First-principles data

According to r2SCAN+rVV10, PaPuBr$_6$ [C2/m] has a magnetic polarization J of 0.28 T and a spin polarization at the Fermi level of 100 %.

According to r²SCAN, NiZr$_6$Cl$_{15}$ [Im-3m] has a magnetic polarization J of 0.021 T and a spin polarization at the Fermi level of 92 %.

At the r2SCAN+rVV10 level, La$_4$Sb$_2$N [I4/mmm] shows a magnetic polarization J of 0.11 T and a spin polarization at the Fermi level of -22 %.

At the r2SCAN+U level, Ba$_2$Cr$_7$O$_{14}$ [R-3m] shows a magnetic polarization J of 0.79 T and a spin polarization at the Fermi level of 100 %.